Calculated properties

compound & symmetry & observed & functional & result \\
\hline
Ra$_{2}$Ca$_{2}$Sb$_{2}$O & I4/mmm & - & r²SCAN+rVV10 & energy above hull 0.0 meV/atom; cohesive energy 4.14 eV/atom; density 5.96 g/cm³; formation energy with spin-orbit coupling -1.829 eV/atom \\
Tl$_{4}$Pd$_{3}$Cl$_{10}$ & I$\bar{4}$2d & - & r²SCAN+rVV10 & energy above hull 1 meV/atom; cohesive energy 3.09 eV/atom; density 5.72 g/cm³; formation energy with spin-orbit coupling -0.934 eV/atom \\
Ba3Co2O8 & R-3m & - & r²SCAN+U & energy above hull 132 meV/atom; density 5.47 g/cm³ \\
MgTiMo(PO4)3 & R3c & - & r²SCAN+U & energy above hull 34 meV/atom; density 3.35 g/cm³ \\
AgGa$_{5}$Se$_{4}$S$_{4}$ & P$\bar{4}$2m & - & DFT (r2SCAN) & energy above hull 13 meV/atom; cohesive energy 3.48 eV/atom; density 4.54 g/cm³ \\
CsAgPuBr$_{5}$ & C2/c & - & r²SCAN+rVV10 & energy above hull 63 meV/atom; cohesive energy 3.44 eV/atom; density 4.94 g/cm³; formation energy with spin-orbit coupling -1.541 eV/atom \\
LiIn$_{5}$Se$_{8}$ & P$\bar{4}$2m & - & r²SCAN+rVV10 & energy above hull 11 meV/atom; cohesive energy 3.37 eV/atom; density 5.14 g/cm³ \\
C$_{13}$H$_{32}$Br$_{2}$N$_{2}$O$_{2}$ & P1 & - & r²SCAN+rVV10 & energy above hull 102 meV/atom; cohesive energy 4.08 eV/atom; density 1.54 g/cm³ \\
C11H15N3O6S & P21 & - & r²SCAN+rVV10 & energy above hull 230 meV/atom; cohesive energy 4.67 eV/atom; density 1.65 g/cm³ \\
C$_{9}$H$_{7}$NO & P2$_{1}$/c & - & r²SCAN+rVV10 & energy above hull 247 meV/atom; cohesive energy 5.24 eV/atom; density 1.39 g/cm³ \\
Ba2ZnMoO6 & Fm-3m & - & DFT (r2SCAN) & energy above hull 0.0 meV/atom; cohesive energy 5.41 eV/atom; density 6.62 g/cm³ \\
C$_{14}$H$_{14}$CuN$_{8}$O$_{12}$ & P$\bar{1}$ & - & r²SCAN+rVV10 & energy above hull 437 meV/atom; cohesive energy 4.71 eV/atom; density 1.98 g/cm³ \\
PaO(OH)Se & P2$_{1}$/m & - & DFT (r2SCAN) & energy above hull 58 meV/atom; cohesive energy 5.72 eV/atom; density 8.39 g/cm³; formation energy with spin-orbit coupling -2.351 eV/atom \\
C$_{12}$H$_{16}$Cl$_{2}$O$_{3}$S & P$\bar{1}$ & - & r²SCAN+rVV10 & energy above hull 179 meV/atom; cohesive energy 4.52 eV/atom; density 1.54 g/cm³ \\
CsNa2Au3Sb2 & R-3m & - & r²SCAN+rVV10 & energy above hull 16 meV/atom; cohesive energy 2.96 eV/atom; density 7.57 g/cm³; formation energy with spin-orbit coupling -0.441 eV/atom \\
LiHgNpCl$_{6}$ & P312 & - & r²SCAN+rVV10 & energy above hull 92 meV/atom; cohesive energy 3.47 eV/atom; density 4.83 g/cm³; formation energy with spin-orbit coupling -1.738 eV/atom \\
NaPuVBr$_{6}$ & P$\bar{3}$1c & - & r²SCAN+U+rVV10 & energy above hull 33 meV/atom; density 4.88 g/cm³; formation energy with spin-orbit coupling -1.616 eV/atom \\
Ba$_{2}$CaZn$_{3}$F$_{12}$ & R$\bar{3}$m & - & DFT (r2SCAN) & energy above hull 100 meV/atom; cohesive energy 4.49 eV/atom; density 4.78 g/cm³ \\
Sr$_{3}$PdZn$_{2}$ & Pnma & - & DFT (r2SCAN) & energy above hull 6 meV/atom; cohesive energy 2.44 eV/atom; density 4.48 g/cm³ \\
Ra$_{2}$NpCmO$_{6}$ & C2/m & - & DFT (r2SCAN) & energy above hull 0.0 meV/atom; cohesive energy 6.11 eV/atom; density 9.77 g/cm³; net moment 0.00 μB per formula unit; formation energy with spin-orbit coupling -3.306 eV/atom \\
C$_{11}$H$_{10}$O$_{4}$ & P$\bar{1}$ & - & r²SCAN+rVV10 & energy above hull 249 meV/atom; cohesive energy 5.07 eV/atom; density 1.51 g/cm³ \\
C$_{12}$H$_{10}$O$_{2}$S$_{2}$ & P2$_{1}$/c & - & r²SCAN+rVV10 & energy above hull 203 meV/atom; cohesive energy 5.03 eV/atom; density 1.56 g/cm³ \\
CoPSe & Pbca & density 6.39 g/cm³ (pararammelsbergite type, 298 K, X-ray density) & DFT (r2SCAN) & energy above hull 0.0 meV/atom; cohesive energy 4.02 eV/atom; density 6.35 g/cm³ \\
W$_{4}$O$_{4}$(PO$_{4}$)$_{5}$ & Cc & - & r²SCAN+U & energy above hull 7 meV/atom; density 4.44 g/cm³ \\
NaInGeS$_{3}$ & P2$_{1}$/m & - & r²SCAN+rVV10 & energy above hull 36 meV/atom; cohesive energy 3.66 eV/atom; density 3.83 g/cm³ \\
RaPuS$_{3}$ & Pnma & - & r²SCAN+rVV10 & energy above hull 0.0 meV/atom; cohesive energy 5.00 eV/atom; density 6.65 g/cm³; formation energy with spin-orbit coupling -2.102 eV/atom \\
CsCu$_{2}$SnCl$_{8}$ & P$\bar{1}$ & - & r²SCAN+rVV10 & energy above hull 75 meV/atom; cohesive energy 3.11 eV/atom; density 3.59 g/cm³; formation energy with spin-orbit coupling -1.189 eV/atom \\
RbNi(CN)2Cl & I4/mmm & - & DFT (r2SCAN) & energy above hull 178 meV/atom; cohesive energy 4.96 eV/atom; density 2.82 g/cm³ \\
SrIn$_{2}$SnO$_{6}$ & R$\bar{3}$ & - & DFT (r2SCAN) & energy above hull 68 meV/atom; cohesive energy 4.79 eV/atom; density 5.67 g/cm³; formation energy with spin-orbit coupling -2.095 eV/atom \\
MgV$_{2}$O$_{4}$ & P1 & MgV2O4 (magnesiocoulsonite, Fd-3m): density 4.31 g/cm³ & r²SCAN+U & energy above hull 52 meV/atom; density 4.24 g/cm³ \\
MnP$_{2}$S$_{6}$ & C2 & - & r²SCAN+rVV10 & energy above hull 40 meV/atom; cohesive energy 3.64 eV/atom; density 2.73 g/cm³ \\
Sr$_{2}$YUO$_{6}$ & P2$_{1}$/c & - & r²SCAN+U & energy above hull 0.0 meV/atom; density 6.47 g/cm³ \\